DFT results

* Ba<sub>2</sub>ZnGa<sub>4</sub>Si<sub>3</sub> (space group No. 115): DFT (r2SCAN) R(450 nm) 57 %, R(550 nm) 59 %, R(633 nm) 60 %, R(650 nm) 60 %
* Ti<sub>6</sub>FeTe<sub>2</sub> (space group No. 189): DFT (r2SCAN) R(450 nm) 52 %, R(550 nm) 50 %, R(633 nm) 54 %, R(650 nm) 54 %
* Sm2Ir3Ge5 (space group Ibam): DFT (r2SCAN) R(450 nm) 43 %, R(550 nm) 42 %, R(633 nm) 43 %, R(650 nm) 43 %
* YAu2GaAl (space group P4/nmm): DFT (r2SCAN) R(450 nm) 45 %, R(550 nm) 54 %, R(633 nm) 60 %, R(650 nm) 60 %
* Hf<sub>2</sub>ZrTi<sub>3</sub>N<sub>6</sub> (space group No. 12): DFT (r2SCAN) R(450 nm) 44 %, R(550 nm) 77 %, R(633 nm) 86 %, R(650 nm) 87 %
* HfNb<sub>11</sub> (space group No. 65): DFT (r2SCAN) R(450 nm) 55 %, R(550 nm) 50 %, R(633 nm) 56 %, R(650 nm) 58 %
* CaIrSiN (space group No. 129): DFT (r2SCAN) R(450 nm) 24 %, R(550 nm) 39 %, R(633 nm) 44 %, R(650 nm) 45 %
* BaMgPdGe2 (space group I-4m2): DFT (r2SCAN) R(450 nm) 47 %, R(550 nm) 44 %, R(633 nm) 43 %, R(650 nm) 42 %
* Sr<sub>2</sub>Zn<sub>3</sub>Ga<sub>5</sub> (space group No. 72): DFT (r2SCAN) R(450 nm) 55 %, R(550 nm) 56 %, R(633 nm) 57 %, R(650 nm) 57 %
* ZrPtZn<sub>2</sub> (space group No. 216): DFT (r2SCAN) R(450 nm) 48 %, R(550 nm) 45 %, R(633 nm) 56 %, R(650 nm) 59 %
* SrPdAg<sub>4</sub> (space group No. 187): DFT (r2SCAN) R(450 nm) 44 %, R(550 nm) 58 %, R(633 nm) 75 %, R(650 nm) 76 %
* BaAuGaGe<sub>2</sub> (space group No. 119): DFT (r2SCAN) R(450 nm) 55 %, R(550 nm) 58 %, R(633 nm) 56 %, R(650 nm) 56 %
* Nb<sub>2</sub>Se<sub>3</sub>S (space group No. 156): r²SCAN+rVV10 R(450 nm) 40 %, R(550 nm) 34 %, R(633 nm) 32 %, R(650 nm) 32 %
* Cu<sub>2</sub>ZnGeTe<sub>3</sub>S (space group No. 8): r²SCAN+rVV10 R(450 nm) 33 %, R(550 nm) 30 %, R(633 nm) 29 %, R(650 nm) 29 %
* PrRu3B2 (space group P6/mmm): DFT (r2SCAN) R(450 nm) 45 %, R(550 nm) 43 %, R(633 nm) 55 %, R(650 nm) 57 %
* Ca<sub>3</sub>La<sub>3</sub>Pt<sub>4</sub> (space group No. 38): DFT (r2SCAN) R(450 nm) 39 %, R(550 nm) 42 %, R(633 nm) 52 %, R(650 nm) 55 %
* Pd<sub>3</sub>Pt<sub>2</sub>Ag<sub>3</sub> (space group No. 71): DFT (r2SCAN) R(450 nm) 58 %, R(550 nm) 64 %, R(633 nm) 67 %, R(650 nm) 67 %
* MgHfAu<sub>2</sub> (space group No. 225): DFT (r2SCAN) R(450 nm) 31 %, R(550 nm) 41 %, R(633 nm) 56 %, R(650 nm) 59 %
* Ca<sub>2</sub>MgZn<sub>3</sub>Ga<sub>4</sub> (space group No. 115): DFT (r2SCAN) R(450 nm) 58 %, R(550 nm) 58 %, R(633 nm) 60 %, R(650 nm) 61 %
* A15 V3Ga (space group Pm-3n): DFT (r2SCAN) R(450 nm) 56 %, R(550 nm) 58 %, R(633 nm) 56 %, R(650 nm) 55 %
* SrAuBi<sub>3</sub> (space group No. 31): r²SCAN+rVV10 R(450 nm) 51 %, R(550 nm) 56 %, R(633 nm) 54 %, R(650 nm) 54 %
* LaPd<sub>6</sub>Au<sub>6</sub> (space group No. 71): DFT (r2SCAN) R(450 nm) 49 %, R(550 nm) 52 %, R(633 nm) 57 %, R(650 nm) 57 %
* Y<sub>6</sub>Ni<sub>2</sub>Pd (space group No. 71): DFT (r2SCAN) R(450 nm) 50 %, R(550 nm) 56 %, R(633 nm) 57 %, R(650 nm) 57 %
* YAgZnIn (space group F-43m): DFT (r2SCAN) R(450 nm) 55 %, R(550 nm) 61 %, R(633 nm) 68 %, R(650 nm) 67 %